crystal  space group  functional  result
Na2Tm2B2TeO10  P21/c  r2SCAN meta-GGA  electron occupation of the 5d subshell per thulium atom 1.2; normalized first moment of the occupied Tm 5d projected density of states about the VBM -2.81 eV; electron occupation of the 2p subshell per boron atom 1.0; normalized first moment of the occupied B 2p projected density of states about the VBM -4.09 eV; electron occupation of the 5s subshell per tellurium atom 0.7; normalized first moment of the occupied Te 5s projected density of states about the VBM -9.49 eV
Th<sub>2</sub>AlH<sub>4</sub>  I4/mcm, #140  r2SCAN meta-GGA  electron occupation of the 6d subshell per thorium atom 2.6; E<sub>F</sub>-referenced center of mass of the occupied Th 6d partial DOS -3.56 eV; electron occupation of the 5f subshell per thorium atom 0.6; E<sub>F</sub>-referenced center of mass of the occupied Th 5f partial DOS -2.12 eV; electron occupation of the 3p subshell per aluminum atom 2.0; E<sub>F</sub>-referenced center of mass of the occupied Al 3p partial DOS -1.62 eV
KNaThF6  P-3  r2SCAN meta-GGA  electron occupation of the 3p subshell per potassium atom 6.0; normalized first moment of the occupied K 3p projected density of states about the VBM -8.90 eV; electron occupation of the 6d subshell per thorium atom 1.1; normalized first moment of the occupied Th 6d projected density of states about the VBM -2.20 eV; electron occupation of the 5f subshell per thorium atom 0.5; normalized first moment of the occupied Th 5f projected density of states about the VBM -1.29 eV
SrLaIrO<sub>6</sub>  P-31c, #163  r2SCAN meta-GGA  electron occupation of the 5d subshell per lanthanum atom 1.1; E<sub>F</sub>-referenced center of mass of the occupied La 5d partial DOS -3.28 eV; electron occupation of the 4f subshell per lanthanum atom 0.3; E<sub>F</sub>-referenced center of mass of the occupied La 4f partial DOS -2.05 eV; electron occupation of the 5d subshell per iridium atom 5.8; E<sub>F</sub>-referenced center of mass of the occupied Ir 5d partial DOS -5.75 eV
Pt<sub>8</sub>Zn<sub>2</sub>Ga  C2/m, #12  r2SCAN meta-GGA  electron occupation of the 5d subshell per platinum atom 9.1; E<sub>F</sub>-referenced center of mass of the occupied Pt 5d partial DOS -3.39 eV; electron occupation of the 3d subshell per zinc atom 10; E<sub>F</sub>-referenced center of mass of the occupied Zn 3d partial DOS -7.36 eV; electron occupation of the 4s subshell per gallium atom 1.2; E<sub>F</sub>-referenced center of mass of the occupied Ga 4s partial DOS -7.68 eV
Gd2Co2I  P-6m2  r2SCAN meta-GGA  electron occupation of the 5p subshell per iodine atom 5.3; E<sub>F</sub>-referenced center of mass of the occupied I 5p partial DOS -5.16 eV
CaGeIrO<sub>6</sub>  P-31c, #163  r2SCAN meta-GGA  electron occupation of the 2p subshell per oxygen atom 4.9; normalized first moment of the occupied O 2p projected density of states about the VBM -3.16 eV
C14 ScFe<sub>2</sub>  P6<sub>3</sub>/mmc, #194  r2SCAN meta-GGA  electron occupation of the 3d subshell per scandium atom 2.0; E<sub>F</sub>-referenced center of mass of the occupied Sc 3d partial DOS -1.42 eV; electron occupation of the 3d subshell per iron atom 6.8; E<sub>F</sub>-referenced center of mass of the occupied Fe 3d partial DOS -2.01 eV